First-principles data

We ran r2SCAN on BaGe7P12 (space group R-3) (remark: without LO-TO splitting) and found that its highest phonon wavenumber at q = 0 (without LO–TO splitting) is 441 1/cm.
We ran optB88-vdW on CsSrInBr6 (space group P312) (remark: doubtful: it relaxed to a cell whose proportions differ from the given one's by over 8%; without LO-TO splitting) and found that its highest phonon wavenumber at q = 0 (without LO–TO splitting) is 172 1/cm.